[PBEsol] 3C-SiC (F-43m, cubic): unit cell volume (Z = 4) = 82.69 Å³
[PBE] PdNiGe2 (Pmn21, orthorhombic): unit cell volume = 121.7 Å³, number of formula units Z = 2, volume per atom = 15.22 Å³